Simulation summary

Calculations on CaPtAl11 [C2/m] with r2SCAN yield a second-order elastic constant C$_{11}$ of 155 GPa, a second-order elastic constant C$_{12}$ of 59.9 GPa, a second-order elastic constant C$_{13}$ of 67.0 GPa, a second-order elastic constant C$_{22}$ of 158 GPa, a second-order elastic constant C$_{23}$ of 72.3 GPa and a second-order elastic constant C$_{33}$ of 105 GPa.

With r²SCAN+rVV10, we obtain for Cs2Sc2PaSe6 [C2/m] a second-order elastic constant C$_{11}$ of 69.6 GPa, a second-order elastic constant C$_{12}$ of 22.0 GPa, a second-order elastic constant C$_{13}$ of 16.1 GPa, a second-order elastic constant C$_{22}$ of 71.7 GPa, a second-order elastic constant C$_{23}$ of 18.0 GPa and a second-order elastic constant C$_{33}$ of 59.3 GPa.

With r2SCAN, we obtain for MgIrPtZn [F-43m] a second-order elastic constant C$_{11}$ of 251 GPa, a second-order elastic constant C$_{12}$ of 147 GPa and a second-order elastic constant C$_{44}$ of 114 GPa.

With r2SCAN, we obtain for MnZr2S4 [C2/m] a second-order elastic constant C$_{46}$ of -11.6 GPa.

Calculations on BaAg$_{2}$SnS$_{4}$ [I222] with r2SCAN yield a second-order elastic constant C$_{44}$ of 14.6 GPa, a second-order elastic constant C$_{55}$ of 16.7 GPa and a second-order elastic constant C$_{66}$ of 18.8 GPa.

With r2SCAN, we obtain for TaNi$_{5}$ [F$\bar{4}$3m] a second-order elastic constant C$_{11}$ of 386 GPa, a second-order elastic constant C$_{12}$ of 173 GPa and a second-order elastic constant C$_{44}$ of 125 GPa.

With r2SCAN, we obtain for PtSb$_{2}$ [Pnnm] a second-order elastic constant C$_{44}$ of 43.0 GPa, a second-order elastic constant C$_{55}$ of 70.4 GPa and a second-order elastic constant C$_{66}$ of 80.3 GPa.

With r2SCAN, we obtain for CuMgP4O12 [C2/c] a second-order elastic constant C$_{11}$ of 96.0 GPa, a second-order elastic constant C$_{12}$ of 43.5 GPa, a second-order elastic constant C$_{13}$ of 46.5 GPa, a second-order elastic constant C$_{22}$ of 123 GPa, a second-order elastic constant C$_{23}$ of 53.3 GPa and a second-order elastic constant C$_{33}$ of 103 GPa.

Calculations on PdIrSe4 [P2/m] with r²SCAN+rVV10 yield a second-order elastic constant C$_{46}$ of -6.2 GPa.

With r2SCAN, we obtain for Nb$_{2}$Cu [Fmmm] a second-order elastic constant C$_{44}$ of 63.8 GPa, a second-order elastic constant C$_{55}$ of 86.4 GPa and a second-order elastic constant C$_{66}$ of 32.2 GPa.

Calculations on Mn2V3Sb(PO4)6 [P1] with r²SCAN+U yield a second-order elastic constant C$_{44}$ of 53.4 GPa, a second-order elastic constant C$_{55}$ of 59.0 GPa, a second-order elastic constant C$_{66}$ of 51.0 GPa, a second-order elastic constant C$_{14}$ of 6.0 GPa, a second-order elastic constant C$_{15}$ of 3.6 GPa and a second-order elastic constant C$_{16}$ of -6.3 GPa.

With r2SCAN, we obtain for SrPtAl$_{3}$ [I4mm] a second-order elastic constant C$_{11}$ of 135 GPa, a second-order elastic constant C$_{12}$ of 31.7 GPa, a second-order elastic constant C$_{13}$ of 66.2 GPa, a second-order elastic constant C$_{33}$ of 139 GPa, a second-order elastic constant C$_{44}$ of 46.5 GPa and a second-order elastic constant C$_{66}$ of 35.1 GPa.

With r2SCAN, we obtain for ThPd$_{2}$Ge$_{2}$ [I4/mmm] a second-order elastic constant C$_{11}$ of 192 GPa, a second-order elastic constant C$_{12}$ of 96.4 GPa, a second-order elastic constant C$_{13}$ of 119 GPa, a second-order elastic constant C$_{33}$ of 201 GPa, a second-order elastic constant C$_{44}$ of 60.4 GPa and a second-order elastic constant C$_{66}$ of 44.5 GPa.

Calculations on Mg$_{2}$In$_{3}$Sn$_{2}$ [P$\bar{1}$] with r2SCAN yield a second-order elastic constant C$_{44}$ of 7.0 GPa, a second-order elastic constant C$_{55}$ of 9.5 GPa, a second-order elastic constant C$_{66}$ of 9.3 GPa, a second-order elastic constant C$_{14}$ of -0.8 GPa, a second-order elastic constant C$_{15}$ of 0.9 GPa and a second-order elastic constant C$_{16}$ of -2.2 GPa.

With r2SCAN, we obtain for Ta$_{2}$Mo$_{9}$ [C2/m] a second-order elastic constant C$_{46}$ of -1.4 GPa.

Calculations on In$_{7}$AlSb$_{8}$ [F$\bar{4}$3m] with r²SCAN+rVV10 yield a second-order elastic constant C$_{11}$ of 68.1 GPa, a second-order elastic constant C$_{12}$ of 36.9 GPa and a second-order elastic constant C$_{44}$ of 30.8 GPa.

Calculations on NbO2 [P-1] with r2SCAN yield a second-order elastic constant C$_{11}$ of 244 GPa, a second-order elastic constant C$_{12}$ of 119 GPa, a second-order elastic constant C$_{13}$ of 121 GPa, a second-order elastic constant C$_{22}$ of 172 GPa, a second-order elastic constant C$_{23}$ of 98.9 GPa and a second-order elastic constant C$_{33}$ of 275 GPa.

With r2SCAN, we obtain for LaYSc$_{3}$ [C2/m] a second-order elastic constant C$_{46}$ of -12.6 GPa.

With r2SCAN, we obtain for Ca$_{2}$RhSi$_{2}$ [C2/m] a second-order elastic constant C$_{46}$ of 0.5 GPa.

Calculations on TaNb2S6 [C2/m] with r²SCAN+rVV10 yield a second-order elastic constant C$_{46}$ of 28.8 GPa.

Calculations on MgAl$_{2}$Te$_{4}$ [I$\bar{4}$] with r²SCAN+rVV10 yield a second-order elastic constant C$_{11}$ of 46.1 GPa, a second-order elastic constant C$_{12}$ of 19.9 GPa, a second-order elastic constant C$_{13}$ of 27.4 GPa, a second-order elastic constant C$_{33}$ of 46.5 GPa, a second-order elastic constant C$_{44}$ of 26.0 GPa and a second-order elastic constant C$_{66}$ of 21.0 GPa.

Calculations on Y6PtTe3Se2 [C2/m] with r²SCAN+rVV10 yield a second-order elastic constant C$_{46}$ of -8.2 GPa.

Calculations on C$_{11}$H$_{15}$N$_{3}$O$_{3}$ [P2$_{1}$] with r²SCAN+rVV10 yield a second-order elastic constant C$_{11}$ of 18.0 GPa, a second-order elastic constant C$_{12}$ of 10.8 GPa, a second-order elastic constant C$_{13}$ of 7.8 GPa, a second-order elastic constant C$_{22}$ of 14.7 GPa, a second-order elastic constant C$_{23}$ of 11.3 GPa and a second-order elastic constant C$_{33}$ of 13.9 GPa.

With r2SCAN, we obtain for delta-Er$_{2}$S$_{3}$ a second-order elastic constant C$_{44}$ of 42.7 GPa, a second-order elastic constant C$_{55}$ of 38.1 GPa, a second-order elastic constant C$_{66}$ of 26.2 GPa, a second-order elastic constant C$_{15}$ of -0.5 GPa, a second-order elastic constant C$_{25}$ of -0.5 GPa and a second-order elastic constant C$_{35}$ of 1.6 GPa.

Calculations on Ba4P [Fdd2] with r²SCAN+rVV10 yield a second-order elastic constant C$_{11}$ of 28.2 GPa, a second-order elastic constant C$_{12}$ of 4.7 GPa, a second-order elastic constant C$_{13}$ of 6.8 GPa, a second-order elastic constant C$_{22}$ of 25.1 GPa, a second-order elastic constant C$_{23}$ of 10.2 GPa and a second-order elastic constant C$_{33}$ of 21.1 GPa.

Calculations on Na$_{3}$BiO$_{4}$ [P2/c] with r2SCAN yield a second-order elastic constant C$_{44}$ of 48.2 GPa, a second-order elastic constant C$_{55}$ of 47.3 GPa, a second-order elastic constant C$_{66}$ of 37.7 GPa, a second-order elastic constant C$_{15}$ of 8.8 GPa, a second-order elastic constant C$_{25}$ of -9.1 GPa and a second-order elastic constant C$_{35}$ of -3.3 GPa.

Calculations on Ba2Fe2P2N [C2/m] with r2SCAN yield a second-order elastic constant C$_{11}$ of 157 GPa, a second-order elastic constant C$_{12}$ of 19.4 GPa, a second-order elastic constant C$_{13}$ of 33.4 GPa, a second-order elastic constant C$_{22}$ of 117 GPa, a second-order elastic constant C$_{23}$ of 36.9 GPa and a second-order elastic constant C$_{33}$ of 88.0 GPa.

With r2SCAN, we obtain for BaC$_{2}$O$_{4}$·H$_{2}$O [C2/m] a second-order elastic constant C$_{44}$ of 10.0 GPa, a second-order elastic constant C$_{55}$ of 24.5 GPa, a second-order elastic constant C$_{66}$ of 8.5 GPa, a second-order elastic constant C$_{15}$ of -11.8 GPa, a second-order elastic constant C$_{25}$ of -2.1 GPa and a second-order elastic constant C$_{35}$ of -9.9 GPa.

Calculations on ZrFe$_{4}$Sb [F$\bar{4}$3m] with r2SCAN yield a second-order elastic constant C$_{11}$ of 229 GPa, a second-order elastic constant C$_{12}$ of 114 GPa and a second-order elastic constant C$_{44}$ of 86.5 GPa.

With r2SCAN, we obtain for Ga$_{4}$SnO$_{8}$ [C2/m] a second-order elastic constant C$_{44}$ of 55.3 GPa, a second-order elastic constant C$_{55}$ of 62.9 GPa, a second-order elastic constant C$_{66}$ of 98.6 GPa, a second-order elastic constant C$_{15}$ of -22.1 GPa, a second-order elastic constant C$_{25}$ of -19.5 GPa and a second-order elastic constant C$_{35}$ of -15.3 GPa.

Calculations on Tl2CeAg2S4 [C2/m] with r²SCAN+rVV10 yield a second-order elastic constant C$_{44}$ of 15.2 GPa, a second-order elastic constant C$_{55}$ of 16.1 GPa, a second-order elastic constant C$_{66}$ of 23.6 GPa, a second-order elastic constant C$_{15}$ of 1.0 GPa, a second-order elastic constant C$_{25}$ of 2.7 GPa and a second-order elastic constant C$_{35}$ of 2.5 GPa.

With r2SCAN, we obtain for Sr$_{5}$Ca$_{7}$ [Pmm2] a second-order elastic constant C$_{44}$ of 12.9 GPa, a second-order elastic constant C$_{55}$ of 11.8 GPa and a second-order elastic constant C$_{66}$ of 3.2 GPa.